First-principles data

Na2N2F (R-3m) by DFT-r2SCAN => magnetic moment 0.00 μB/formula unit
Ru5CoPd3Pt (Pmm2) by DFT-PBEsol (remark: another spin order may be lower) => magnetic moment 1.81 μB/formula unit
Sc3RuSi3 (Pnma) by DFT-r2SCAN => magnetic moment 0.00 μB/formula unit
BiSb3Te6 (R3m) by r2SCAN+rVV10 => magnetic moment 0.00 μB/formula unit
CuMnCrO4 (Imma) by DFT-r2SCAN => magnetic moment 0.00 μB/formula unit
LiCa9 (R-3m) by DFT-r2SCAN => magnetic moment 0.00 μB/formula unit
Ca2Pd4P3 (I-4m2) by DFT-r2SCAN => magnetic moment 0.00 μB/formula unit
K2TlNp2O7 (P-1) by r2SCAN+U => magnetic moment 0.00 μB/formula unit
SrCo2Ge2O8 (P1) by DFT-r2SCAN (remark: another spin order may be lower) => magnetic moment 8.00 μB/formula unit
Ge2TeSe (R-3m) by r2SCAN+rVV10 => magnetic moment 0.00 μB/formula unit
SrPtS3 (Pnma) by DFT-r2SCAN => magnetic moment 0.00 μB/formula unit
Y2Cu2In (P4/mbm) by DFT-r2SCAN => magnetic moment 0.00 μB/formula unit
FeGeTe3 (Cc) by r2SCAN+rVV10 => magnetic moment 0.00 μB/formula unit
KThF4 (Pm) by DFT-r2SCAN => magnetic moment 0.00 μB/formula unit
Zr12Si8SeS3 (P-1) by DFT-r2SCAN => magnetic moment 0.00 μB/formula unit
Ti10GaSb6 (P-31m) by DFT-r2SCAN => magnetic moment 0.00 μB/formula unit
Cr2NbWO8 (P2) by DFT-r2SCAN => magnetic moment 7.00 μB/formula unit
Zn2PtO4 (Imma) by DFT-r2SCAN => magnetic moment 0.00 μB/formula unit
SrLaCrRuO6 (P2_1) by DFT-r2SCAN => magnetic moment 0.00 μB/formula unit
Cs4Ni3PtO8 (Amm2) by DFT-r2SCAN (remark: the magnetic order is undecided) => magnetic moment 0.00 μB/formula unit
MgAl(PO4)F2 (Pna2_1) by DFT-r2SCAN => magnetic moment 0.00 μB/formula unit
Hf3Mn4Al (R-3m) by DFT-r2SCAN (remark: another spin order may be lower) => magnetic moment 7.34 μB/formula unit
Cs8CdIn10 (P4/nnc) by DFT-r2SCAN => magnetic moment 0.00 μB/formula unit
VCu5Zn4 (P4/mmm) by DFT-r2SCAN => magnetic moment 0.00 μB/formula unit
Os7B3 (P6_3mc) by DFT-r2SCAN => magnetic moment 0.00 μB/formula unit
HoMnFeGeC (C2/m) by DFT-r2SCAN (remark: 4f moments left out) => magnetic moment 0.00 μB/formula unit
rutile chromium dioxide (P4_2/mnm) by DFT (LDA) => magnetic moment 2.00 μB/formula unit
FeCl2 (P42/mnm) by LAK (remark: not the ground state) => magnetic moment 4.00 μB/formula unit
TaNbSe6 (P21/m) by DFT-PBE => magnetic moment 0.00 μB/formula unit
Li4Nd3Ge4 (Immm) by DFT-r2SCAN (remark: 4f moments left out) => magnetic moment 0.00 μB/formula unit
Cr3AgO8 (C2/m) by AM05 (remark: other calculations of this phase find no net moment) => magnetic moment 2.95 μB/formula unit
FeCo7Ni2 (P-1) by DFT-r2SCAN => magnetic moment 16.99 μB/formula unit